Computed values

Ni6PdPt2 [P4_2/mnm]
functional: r2SCAN
cell volume V: 220.7 Å³
number of atoms in the cell: 18
volume per atom: 12.26 Å³

PtCoNi2Si2 [P4mm]
functional: vdW-DF-C09
conventional cell volume: 71.89 Å³
number of formula units Z: 1